With DFT-PBEsol, we obtain for wurtzite MgSe a conventional cell volume (4 atoms) of 104.6 Å³ and a volume per atom of 26.14 Å³. Calculations on Sm₄RhIn in F4̄3m, no. 216 with DFT-r2SCAN yield a conventional cell volume (Z = 16) of 2676 Å³. Calculations on rhombohedral AgBiSe2 in R-3m with r2SCAN+rVV10 yield a conventional cell volume (hexagonal axes) of 292.7 Å³, a number of atoms in the cell of 12 and a volume per atom of 24.39 Å³. With DFT-r2SCAN, we obtain for NiWN₂ in P6₃/mmc, no. 194 a conventional cell volume of 76.24 Å³, a number of atoms in the cell of 8 and a volume per atom of 9.530 Å³. Calculations on CaAlIO₆ in P312, no. 149 with DFT-r2SCAN yield a conventional cell volume (Z = 1) of 109.6 Å³. Calculations on ZnCN₂ in I4̄2d, no. 122 with DFT-HSE06 yield a conventional cell volume (32 atoms) of 429.9 Å³. With PET-OMat-S (machine-learned potential), we obtain for Cd₄MgBeS₂Se₄ in Cm, no. 8 a conventional cell volume of 620.2 Å³ and a number of formula units Z of 2. Calculations on Ni₃Au₂Ga₂ in R3̄m, no. 166 with DFT-r2SCAN yield a conventional cell volume (hexagonal axes) of 292.1 Å³ and a number of atoms in the cell of 21. With PET-OMAD-S (machine-learned potential), we obtain for SnGe₃Te₄ in Cm, no. 8 a conventional cell volume of 436.7 Å³ and a number of formula units Z of 2. Calculations on Cd₃Sn₃Bi₂AsSb₃ in Cm, no. 8 with DFT-r2SCAN yield a conventional cell volume (24 atoms) of 837.2 Å³. With PET-MAD-S 1.6 (machine-learned potential), we obtain for Hf4TeSe3 in P1 a conventional cell volume of 326.4 Å³ and a number of atoms in the cell of 16. With DFT-r2SCAN, we obtain for Ta₅Al₃B in P6₃/mcm, no. 193 a conventional cell volume (18 atoms) of 280.6 Å³. Calculations on HfZrSeS₅ in Pm, no. 6 with r2SCAN+rVV10 yield a conventional cell volume of 170.4 Å³, a number of formula units Z of 1 and a volume per atom of 21.30 Å³. With rigid-ion Morse (force field), we obtain for monoclinic GeO₂ a conventional cell volume (Z = 6) of 168.7 Å³. With DFT-r2SCAN, we obtain for Ni₅Ir₁₀Au₃ in P3̄m1, no. 164 a conventional cell volume of 250.7 Å³ and a number of atoms in the cell of 18. With r2SCAN+rVV10, we obtain for BiMnSe₂Cl in C2/m, no. 12 a conventional cell volume of 495.0 Å³, a number of formula units Z of 4 and a volume per atom of 24.75 Å³. With r2SCAN+D3(BJ), we obtain for Po₃Bi₂ in R3̄m, no. 166 a conventional cell volume (hexagonal axes) of 550.7 Å³ and a number of atoms in the cell of 15. Calculations on GeTa₄O₁₂ in I4̄, no. 82 with DFT-r2SCAN yield a conventional cell volume of 441.3 Å³ and a number of atoms in the cell of 34. With DFT-r2SCAN, we obtain for K3(CO3)F in R-3c a conventional cell volume (hexagonal axes, 48 atoms) of 768.0 Å³. Calculations on RbSn2F5 in P21/m with r2SCAN+rVV10 yield a conventional cell volume of 296.5 Å³, a number of formula units Z of 2 and a volume per atom of 18.53 Å³. With GFN1-xTB (tight binding), we obtain for fluorite-type CoSi2 in Fm-3m a conventional cell volume (Z = 4) of 164.1 Å³ and a volume per atom of 13.68 Å³. Calculations on Ta6PdPt in Pm-3 with mBEEF yield a conventional cell volume (Z = 1) of 133.2 Å³. With rSCAN, we obtain for 3C-Ag a conventional cell volume (4 atoms) of 68.95 Å³. With SevenNet-l3i5 (machine-learned potential), we obtain for W₃Ti₄MoSi₈ in Pm, no. 6 a conventional cell volume of 232.1 Å³ and a number of formula units Z of 1.